First-principles data

Crystal, Space group, Theory, Inversion energy by r2SCAN (negative if inverted) [eV]
LiGeSe, C2/c, r2SCAN with spin-orbit coupling, -0.03
ScAsTe, Pnma, r2SCAN with spin-orbit coupling, 0.35